- NiIr7 (No. 139): MACE-MPA-0 (machine-learned potential) atomic volume 14.1 A^3/atom
- MgGaAlTeSe3 (No. 1), p-type transport: HSE06+SOC peak thermoelectric power factor per relaxation time at room temperature 16 ×10¹⁰ W/(m K² s), peak thermoelectric power factor per relaxation time at 600 K 32 ×10¹⁰ W/(m K² s), peak thermoelectric power factor per relaxation time at 900 K 38 ×10¹⁰ W/(m K² s)